At the DFT (r2SCAN) level, Ba$_{4}$RhSbO$_{8}$ in Cmmm shows a formation energy per atom of -2.4 eV per atom. According to r2SCAN with HSE06 band edges, a chlorine dopant on a sulfur site in oldhamite (calcium sulfide) (in the growth that favours it most) has a defect formation energy at mid-gap of -1.42 eV. According to r2SCAN + SOC, K$_{4}$As$_{2}$Se$_{5}$ in P2$_{1}$/c has an energy separation of the spin-split valence bands of 0.00 meV, a spin-splitting parameter α of the valence band of 0.00 eV Å, a SOC-induced conduction-band spin splitting of 0.00 meV and a k-linear conduction-band spin-splitting coefficient of 0.00 eV Å. According to DFT (PBEsol), Rh$_{3}$Mg$_{2}$In in P4/mmm has a formation energy per atom of -0.4 eV per atom. According to PET-MAD-S 1.6 (machine-learned potential), Sc$_{2}$Cu$_{2}$In in P4/mbm has a formation energy per atom of -0.4 eV per atom. At the r2SCAN+U level, Sc$_{2}$AlVO$_{6}$ in R3 shows a stiffness coefficient c$_{15}$ of 23.8 GPa. According to r2SCAN+rVV10, the Ta$_{4}$AlC$_{3}$(0001) [P6$_{3}$/mmc]/ZnS(110) [F$\bar{4}$3m] interface (remark: this method failed a lab check: work of separation) has a work of separation of 2.34 J/m2. According to r2SCAN + SOC, hole carriers in CuTaO$_{3}$ in R$\bar{3}$ (remark: The undoped crystal's own electrons and holes change the coefficient by 10 μV/K or more up to 10¹⁸ per cm³ at 900 K, and the second set's often at heavier doping and lower temperature too. Those values hang on the gap, and on giving electrons and holes the same relaxation time. r2SCAN usually makes a gap too narrow. HSE06 gives these bands a gap of 2.93 eV; The holes are so heavy that they may hop rather than move in bands, which the calculation assumes) has a maximum power factor per unit relaxation time (PF/τ) at 300 K of 14 ×10¹⁰ W/(m K² s), a maximum power factor per unit relaxation time (PF/τ) at 600 K of 13 ×10¹⁰ W/(m K² s) and a maximum power factor per unit relaxation time (PF/τ) at 900 K of 12 ×10¹⁰ W/(m K² s). According to DFT (r2SCAN), a tungsten dopant on a tin site in glassy Sn–O (33.3 at.% Sn and 66.7 at.% O) (mean over sites, Fermi level at the valence band's top, against bcc W and grey Sn) (remark: the same calculation in HSE06 failed its lab check; a learned potential made the glass) has a formation energy in charge state +2 of -4.81 eV. At the DFT (r2SCAN) level, SrAg$_{4}$P$_{2}$ in R$\bar{3}$m shows a Re(ε) at 633 nm of 16 and an absorptive part ε$_{2}$ of the complex permittivity for 633 nm light of 19. At the DFT (r2SCAN) level, Sc$_{2}$TaRu$_{3}$ in P4/mmm shows a N(E$_{F}$) of 0.26 per eV per atom. At the DFT (r2SCAN) level, Y$_{2}$Ru$_{3}$RhSi$_{4}$ in P$\bar{4}$m2 shows a N(E$_{F}$) of 0.38 per eV per atom.